DFT results

When CB electrons in aluminate sodalite Cd₄Al₆O₁₂Te is calculated with HSE06 + spin-orbit coupling, the highest power factor over relaxation time (300 K) is 2.5 ×10¹⁰ W/(m K² s), the highest power factor over relaxation time (600 K) is 6.8 ×10¹⁰ W/(m K² s) and the highest power factor over relaxation time (900 K) is 12 ×10¹⁰ W/(m K² s).
We ran HSE06 + spin-orbit coupling on holes in Cu3VTe3S (space group R3m) and found that its highest power factor over relaxation time (with a coefficient of at least 100 microvolt per K, 300 K) is 2.4 ×10¹⁰ W/(m K² s), its highest power factor over relaxation time (with a coefficient of at least 100 microvolt per K, 600 K) is 7.4 ×10¹⁰ W/(m K² s) and its highest power factor over relaxation time (with a coefficient of at least 100 microvolt per K, 900 K) is 29 ×10¹⁰ W/(m K² s).